We ran DFT (r2SCAN) on Rb₃HoTm₂O₆ (space group #12) and found that its hole effective mass along [100] is 1.7 m_e, its hole effective mass along b is 1.8 m_e and its hole effective mass perpendicular to the ab plane is 3.4 m_e.
We ran r2SCAN+U on RbFeCr₂O₈ (space group #62) and found that its ΔE_hull is 0.0 meV per atom and its ρ is 3.53 g/cm³.